According to HSE06+D3, C18H12BrN3O3 [#2] has a volume of the unit cell (74 atoms) of 771.0 Å³.
According to r2SCAN, Fe3Rh4Ge [#123] has a volume of the unit cell (Z = 1) of 106.6 Å³.
At the PBEsol level, CoPtAl6 [#8] shows a volume of the unit cell (16 atoms) of 239.5 Å³.
According to PBE+U, CsMnInF6 [#74] has a volume of the unit cell of 691.6 Å³, a number of atoms in the cell of 36 and a volume per atom of 19.21 Å³.
According to PBEsol, VIn3O6 [#146] has a volume of the unit cell (hexagonal axes, Z = 3) of 360.9 Å³ and a volume per atom of 12.03 Å³.
At the r2SCAN+rVV10 level, AlNiCu2 [#25] shows a volume of the unit cell of 46.45 Å³ and a number of formula units Z of 1.
At the r2SCAN level, Sr3HfTi2O9 [P4/mmm] shows a volume of the unit cell of 189.7 Å³ and a number of atoms in the cell of 15.
At the HSE06 level, Be2Mg4Te3Se2S [#8] shows a volume of the unit cell of 615.5 Å³ and a number of formula units Z of 2.
According to r2SCAN, C14 ZrAl2 has a volume of the unit cell of 211.0 Å³, a number of atoms in the cell of 12 and a volume per atom of 17.58 Å³.
According to r2SCAN, TbFe4Si2 [#58] has a volume of the unit cell (Z = 2) of 199.6 Å³.
According to r2SCAN, ilmenite-type CuVO3 [#148] has a volume of the unit cell (hexagonal axes, 30 atoms) of 296.6 Å³.
At the r2SCAN level, KBaSrIr [#156] shows a volume of the unit cell of 192.6 Å³ and a number of formula units Z of 1.